Simulation summary

At the r²SCAN level, 2H-copper indium oxide (10-12) (P6_3/mmc, No. 194) (top layer O, then CuO) shows a surface energy of 1.19 J/m2.

According to r²SCAN, ordered BeSn0.875Si0.125As2 (103) (I-4, No. 82) (remark: may be polar) has a surface energy of 0.92 J/m2.

At the LDA level, the (110) surface of VPt3 (Pm-3m) shows a surface energy of 2.56 J/m2.

According to r²SCAN+U+rVV10, Tl2MnF5·H2O (110) (Cmcm, No. 63) (top layer a half layer of Tl, then O) has a surface energy of 0.28 J/m2.

At the r²SCAN+rVV10 level, ordered Mg0.25Cd0.5Zn0.25Te (110) (I-4, No. 82) shows a surface energy of 0.41 J/m2.

At the MACE-MPA-0 (machine-learned potential) level, the (010) surface of MgSe2 (C2/m) (8.9 Å film) shows a surface energy of 0.37 J/m2.

According to r²SCAN+rVV10, Ba2HgTaO6 (210) (Fm-3m, No. 225) has a surface energy of 1.06 J/m2.

According to r²SCAN, the (100) surface of LiZn(CO3)(OH) (Pmn2_1, No. 31) (top layer LiZn(CO3)(OH), then LiZn(CO3)(OH)) has a surface energy of 0.52 J/m2.

At the r²SCAN level, AlV2O6 (201) (P4_2/mnm, No. 136) shows a surface energy of 0.61 J/m2.

According to r²SCAN, the (221) surface of Pa2ZnSi2 (P4/mbm) has a surface energy of 1.61 J/m2.

At the r²SCAN+D3(BJ)-ATM level, NbRuP (001) (Pnma, No. 62) (7.1 Å slab) shows a surface energy of 2.99 J/m2.

According to r²SCAN, the (001) surface of SrPtIn6 (P4/mmm) (ending in half a plane of Sr over In) has a surface energy of 0.62 J/m2.

According to r²SCAN+rVV10, CdBeS2 (110) (I-42d, No. 122) has a surface energy of 0.69 J/m2.

At the r²SCAN+rVV10 level, AgMg2InTe4 (211) (I-42m, No. 121) shows a surface energy of 0.53 J/m2.

According to r²SCAN+rVV10, the (0001) surface of SiAsTe3 (R-3) (ending in 3 Te over Si) has a surface energy of 0.16 J/m2.

According to r²SCAN, the (01-11) surface of Li3Pd2Tl4 (P-3m1) has a surface energy of 0.53 J/m2.

According to r²SCAN, lead zirconate (122) (Amm2, No. 38) has a surface energy of 1.09 J/m2.

At the HSE12s level, Nb4AlC2As (11-20) (P-6m2, No. 187) (4.8 Å slab) (remark: doubtful: it includes the strain energy of another functional's geometry) shows a surface energy of 2.53 J/m2.

According to HSE, the (11-20) surface of BaMgBiH (P3m1) (9.6 Å film) has a surface energy of 0.55 J/m2.

At the r²SCAN level, Rh2HfSn (112) (I4/mmm, No. 139) shows a surface energy of 1.42 J/m2.

According to r²SCAN, Li4TeO5 (-111) (P-1, No. 2) has a surface energy of 0.78 J/m2.

At the r²SCAN+rVV10 level, C12H8Hg2I4N6 (111) (P-1, No. 2) (top layer I (out of C2N2I), then I, Hg, 2 H, H, C2N2 (out of C2N2I) and CN) shows a surface energy of 0.20 J/m2.

At the r²SCAN level, the (112) surface of Ni4IrB3 (I4/mcm) (no spin) shows a surface energy of 1.69 J/m2.

At the r²SCAN+rVV10 level, Zr3RhO (041) (Cmcm, No. 63) shows a surface energy of 2.06 J/m2.